Calculations on CdRb2F6 [No. 225] with r2SCAN yield a unit cell volume of 632.0 Å³, a number of formula units Z of 4 and a volume per atom of 17.56 Å³.
With PBEsol, we obtain for B2 RuZr a unit cell volume (Z = 1) of 33.77 Å³.
With r2SCAN, we obtain for SrMgPdSn2 [P4/nmm] a unit cell volume of 253.8 Å³ and a number of formula units Z of 2.
With r²SCAN+rVV10, we obtain for C10H2F4 [P21/c] a unit cell volume (32 atoms) of 373.4 Å³.
With HSEsol, we obtain for Ag3K3As2 [No. 166] a unit cell volume (hexagonal axes) of 652.3 Å³ and a number of atoms in the cell of 24.
With HSE06+D3, we obtain for B2 RhY a unit cell volume (Z = 1) of 37.62 Å³.
Calculations on Au2LiNaF8 [No. 12] with PBE0 yield a unit cell volume of 354.5 Å³, a number of atoms in the cell of 24 and a volume per atom of 14.77 Å³.
Calculations on LaKO2 [No. 166] with LAK yield a unit cell volume (hexagonal axes) of 227.1 Å³ and a number of atoms in the cell of 12.
With PBEsol, we obtain for Ge9C [No. 160] a unit cell volume (hexagonal axes) of 619.7 Å³, a number of atoms in the cell of 30 and a volume per atom of 20.66 Å³.
With r²SCAN+rVV10, we obtain for C11b tungsten disilicide a unit cell volume (Z = 2) of 80.10 Å³ and a volume per atom of 13.35 Å³.
With PET-OMAD-S (machine-learned potential), we obtain for beta-beryllium nitride a unit cell volume (Z = 2) of 67.81 Å³.
Calculations on AlInScN3 [No. 156] with PET-OMAD-S (machine-learned potential) yield a unit cell volume of 63.95 Å³ and a number of formula units Z of 1.
Calculations on ScSCl [Pmmn] with vdW-DF3-opt2 yield a unit cell volume (6 atoms) of 136.0 Å³.
Calculations on AlGeTe [No. 166] with vdW-DF-cx yield a unit cell volume (hexagonal axes) of 502.9 Å³, a number of formula units Z of 6 and a volume per atom of 27.94 Å³.
Calculations on rutile tin dioxide with PBE yield a unit cell volume (6 atoms) of 75.70 Å³.
Calculations on Cd6Te4SSe [No. 8] with PET-OMat-S (machine-learned potential) yield a unit cell volume of 800.8 Å³ and a number of formula units Z of 2.
Calculations on C49 zirconium disilicide with PBEsol yield a unit cell volume of 196.0 Å³, a number of formula units Z of 4 and a volume per atom of 16.33 Å³.
Calculations on Al7Cd2Y3 [No. 166] with PBEsol yield a unit cell volume (hexagonal axes, 36 atoms) of 712.5 Å³ and a volume per atom of 19.79 Å³.
With PET-OMat-S (machine-learned potential), we obtain for CuIr4SrBaSb3 [No. 24] a unit cell volume (40 atoms) of 874.4 Å³.
With r²SCAN+rVV10, we obtain for C11H10N4 [No. 2] a unit cell volume of 447.5 Å³ and a number of formula units Z of 2.
With LDA, we obtain for NaLiTiF6 [P312] a unit cell volume (9 atoms) of 97.29 Å³.
Calculations on Sn7C [No. 215] with GFN1-xTB (tight binding) yield a unit cell volume (8 atoms) of 224.6 Å³ and a volume per atom of 28.07 Å³.
With HSE06+D3, we obtain for Si2TeS3 [No. 8] a unit cell volume (12 atoms) of 356.5 Å³.
With HSE06+D3(BJ), we obtain for titanium triselenide [No. 11] a unit cell volume (Z = 2) of 159.8 Å³.
Calculations on monoclinic calcium carbide-III with LDA yield a unit cell volume (Z = 4) of 180.9 Å³.
With PBEsol, we obtain for epsilon-Ti2N [P42/mnm] a unit cell volume (Z = 2) of 72.49 Å³.
With r²SCAN+U, we obtain for CoCu2K3F9 [No. 123] a unit cell volume (15 atoms) of 197.7 Å³.
Calculations on MoZnSe4 [No. 13] with PBEsol yield a unit cell volume of 258.6 Å³, a number of atoms in the cell of 12 and a volume per atom of 21.55 Å³.
Calculations on B3PAsSb [No. 156] with PET-MAD-S 1.6 (machine-learned potential) yield a unit cell volume of 86.53 Å³ and a number of formula units Z of 1.
With SevenNet-l3i5 (machine-learned potential), we obtain for ScNaAs2O7 [No. 5] a unit cell volume of 300.3 Å³ and a number of formula units Z of 2.
Calculations on Bi3In3Se7S [No. 160] with PET-OMAD-S (machine-learned potential) yield a unit cell volume (hexagonal axes) of 1237 Å³ and a number of atoms in the cell of 42.
With r2SCAN, we obtain for TiZr4N5 [No. 166] a unit cell volume (hexagonal axes, 30 atoms) of 346.8 Å³.